Computed values

Interstitial N in Mg3N2 [Ia-3] was studied in r2SCAN with HSE06 band edges (remark: further charges may be stable), where its emission width at 300 K (hole capture at charge 0) equals 0.63 eV.
The O$_{F}$ defect in α-AlF$_3$ was studied in HSE06, where its emission width at 300 K (electron capture at charge 0) equals 0.96 eV.
The Al$_{Zr}$ defect in monoclinic ZrF$_4$ [#14] was studied in r2SCAN with HSE06 band edges (remark: further charges may be stable), where its emission width at 300 K (electron capture at charge 0) equals 1.05 eV.
The Rh$_{Ti}$ defect in rutile (TiO$_2$) was studied in DD-RSH-CAM (remark: further charges may be stable), where its emission width at 300 K (electron capture at charge 0) equals 0.63 eV.
The Co$_{Cd}$ defect in monoclinic Ca$_9$CdO$_{10}$ [#12] was studied in r2SCAN with HSE06 band edges (remark: further charges may be stable), where its emission width at 300 K (electron capture at charge +1) equals 0.69 eV.
Within r2SCAN+rVV10 with HSE06 band edges, the Fe$_{Mg}$ defect in tetragonal ordered Mg$_{0.2}$Cd$_{0.8}$Te [#119] is found to have an emission width at 300 K (electron capture at charge +1) of 0.21 eV.
The H$_{i}$ defect in sulvanite-type Cu$_3$TaTe$_4$ was studied in r2SCAN+rVV10 with HSE06 band edges, where its emission width at 300 K (hole capture at charge -1) equals 0.20 eV.
Within r2SCAN with HSE06 band edges, Mg on Al's site in SrAl2GeO6 [C2/c] is found to have an emission width at 300 K (electron capture at charge 0) of 0.82 eV.
Within r2SCAN+rVV10 with HSE06 band edges, the Fe$_{i}$ defect in 2H-WSe$_2$ [#194] is found to have an emission width at 300 K (hole capture at charge 0) of 0.24 eV.
The Sc$_{Si}$ defect in orthorhombic Si$_2$ON$_2$ [#36] was studied in r2SCAN with HSE06 band edges (remark: further charges may be stable), where its emission width at 300 K (electron capture at charge 0) equals 0.74 eV.
Within r2SCAN+rVV10 with HSE06 band edges, the V$_{Mg}$ defect in orthorhombic ordered Mg$_{0.5}$Cd$_{0.5}$Te [#31] (remark: further charges may be stable) is found to have an emission width at 300 K (electron capture at charge -1) of 0.33 eV.
The V$_{S}$ defect in monoclinic Cu$_2$MgSiSeS$_3$ [#8] (Wyckoff position 2a (0.89, 0, 0.73)) was studied in r2SCAN with HSE06 band edges (remark: further charges may be stable), where its emission width at 300 K (electron capture at charge +2) equals 0.32 eV.
P on Se's site in AgIn2PSe2 [I-4m2] was studied in r2SCAN+rVV10 with HSE06 band edges, where its emission width at 300 K (hole capture at charge -1) equals 0.22 eV.
Within r2SCAN with HSE06 band edges, the V$_{Al}$ defect in monoclinic AlTaO$_4$ [#12] (remark: further charges may be stable) is found to have an emission width at 300 K (electron capture at charge -2) of 0.75 eV.
The H$_{i}$ defect in rhombohedral CaSc$_2$TiO$_6$ [#146] was studied in r2SCAN with HSE06 band edges, where its emission width at 300 K (hole capture at charge 0) equals 0.69 eV.
Within r2SCAN+rVV10 with HSE06 band edges, the Sb$_{Se}$ defect in monoclinic GaSe [#12] (Wyckoff site 4i, x = 0.34, y = 0, z = 0.32) (remark: further charges may be stable) is found to have an emission width at 300 K (electron capture at charge 0) of 0.30 eV.
The Sn$_{Ta}$ defect in B-Ta$_2$O$_5$ [#15] was studied in r2SCAN with HSE06 band edges (remark: further charges may be stable), where its emission width at 300 K (electron capture at charge 0) equals 0.70 eV.
The V$_{O}$ defect in ferroelectric LiNbO$_3$ was studied in HSE06 (remark: further charges may be stable), where its emission width at 300 K (hole capture at charge +1) equals 0.71 eV.
Within r2SCAN with HSE06 band edges, the Mg$_{Al}$ defect in orthorhombic Al$_2$O$_3$ [#33] (Wyckoff position 4a (0.18, 0.66, 0.01)) (remark: further charges may be stable) is found to have an emission width at 300 K (electron capture at charge 0) of 0.82 eV.
The Sb$_{Ge}$ defect in orthorhombic Mg$_2$GeO$_4$ [#62] was studied in r2SCAN with HSE06 band edges, where its emission width at 300 K (hole capture at charge 0) equals 0.77 eV.
The H$_{i}$ defect in wolframite-type MgMoO$_4$ [#13] was studied in r2SCAN with HSE06 band edges (remark: further charges may be stable), where its emission width at 300 K (hole capture at charge 0) equals 0.65 eV.
The Ti$_{i}$ defect in orthorhombic CaTiO$_3$ [#62] was studied in r2SCAN with HSE06 band edges (remark: further charges may be stable; By its imaginary polar vibration the perfect crystal would distort at 0 K, and these numbers are for the undistorted form), where its emission width at 300 K (hole capture at charge +3) equals 0.67 eV.
The Na$_{Si}$ defect in zinc blende Ge$_{0.5}$Si$_{0.5}$ was studied in r2SCAN with HSE06 band edges, where its emission width at 300 K (hole capture at charge -1) equals 0.26 eV.
O vacancy in BaLu2O4 [Pnma] (site 4c at 0.07 0.25 0.57) was studied in HSE06 (remark: further charges may be stable), where its emission width at 300 K (hole capture at charge +1) equals 0.56 eV.